| compound | symmetry | theory | result |
|---|---|---|---|
| TiVMnFe | F-43m | r2SCAN meta-GGA | m(Ti) -0.91 Bohr magnetons; m(V) -1.80 Bohr magnetons; m(Mn) 2.40 Bohr magnetons; m(Fe) 2.26 Bohr magnetons |
| Co8Zn | I4/mmm | r2SCAN meta-GGA | m(Zn) -0.06 Bohr magnetons |
| SrEuZn2O2S2 | P3m1 | r2SCAN meta-GGA | m(Eu) 6.62 Bohr magnetons |
| BaGdZn3GaO7 | P6_3mc | r2SCAN meta-GGA | m(Gd) 6.85 Bohr magnetons |
| CoTi3V2(PO4)6 | P1 | r²SCAN+U | m(Co) 2.61 Bohr magnetons |
| La6CoPt2Br3 | C2/m | r²SCAN+rVV10 | m(Co) -0.31 Bohr magnetons |
| V(SO4)2 | C2/m | r²SCAN+U+rVV10 | m(V) 0.85 Bohr magnetons |
| FeRh9Pt2 | P4/mmm | r2SCAN meta-GGA | m(Fe) 3.39 Bohr magnetons |
| Yb2AmNbO6 | Pc | r2SCAN meta-GGA | m(Am) 5.90 Bohr magnetons; m(Nb) 0.11 Bohr magnetons |
| Rb2CuPu3O12 | P-1 | r²SCAN+U | m(Cu) 0.58 Bohr magnetons |
| KVBrCl4 | C2/m | r²SCAN+U+rVV10 | m(V) 0.93 Bohr magnetons |
| Mg2MoNi9 | R3m | r2SCAN meta-GGA | m(Mo) -0.14 Bohr magnetons |
| PaTiCl6 | C2/m | r²SCAN+U+rVV10 | m(Pa) 1.00 Bohr magnetons; m(Ti) 1.49 Bohr magnetons |
| Mg4CoSn | Immm | r2SCAN meta-GGA | m(Co) 1.40 Bohr magnetons; m(Sn) -0.05 Bohr magnetons |
| Na3Y2MnSe6 | C2/m | r2SCAN meta-GGA | m(Mn) 3.98 Bohr magnetons |
| CuMn2O4 | Imma | r²SCAN+U | m(Cu) -0.16 Bohr magnetons |
| TiVC | P3m1 | r2SCAN meta-GGA | m(Ti) 0.10 Bohr magnetons; m(V) 0.29 Bohr magnetons |
| AgRhF5 | C2/c | r2SCAN meta-GGA | m(Ag) 0.21 Bohr magnetons; m(Rh) 0.39 Bohr magnetons |
| Am6WO12 | R-3 | r2SCAN meta-GGA | m(Am) 5.31 Bohr magnetons; m(W) 0.09 Bohr magnetons |
| rutile RhO2 | - | r2SCAN meta-GGA | m(Rh) 0.32 Bohr magnetons; m(O) 0.15 Bohr magnetons |
| K2U2HfTe6 | C2/m | r²SCAN+rVV10 | m(U) 2.70 Bohr magnetons; m(Hf) 0.13 Bohr magnetons |
| ScNi15Ge4 | P4/mmm | r2SCAN meta-GGA | m(Sc) -0.04 Bohr magnetons |
| Ce3NpO8 | R-3m | r²SCAN+U | m(Np) 2.65 Bohr magnetons |
| Ti5MnFe4 | P4/mmm | r2SCAN meta-GGA | m(Mn) 1.09 Bohr magnetons |